- face-centered cubic palladium: r²SCAN+D3 magnetic moment 0.41 μB/atom
- CdHg4Pd4Te (P-4m2, tetragonal): r²SCAN+rVV10 magnetic moment 0.00 μB/atom
- YbGdSe3 (Cmcm, orthorhombic): r²SCAN+rVV10 magnetic moment 0.00 μB/atom
- W2SmTlO8 (C2/c, monoclinic): HSE06 hybrid DFT (remark: 4f moments left out) magnetic moment 0.00 μB/atom
- MnNa2SiSe4 (P-4, tetragonal), (100) biaxial strain, ε_∥ = +1%, ε_⊥ = 0: DFT (PBEsol) magnetic moment 0.00 μB/atom
- FeO (ferrous oxide) (P42/mmc, tetragonal), lattice fixed to that of CuO: r²SCAN+SOC magnetic moment 1.98 μB/atom
- Ca5Ge2S (Cmcm, orthorhombic): r2SCAN meta-GGA magnetic moment 0.00 μB/atom
- titanite-type AlCaSiO4F: r2SCAN meta-GGA magnetic moment 0.00 μB/atom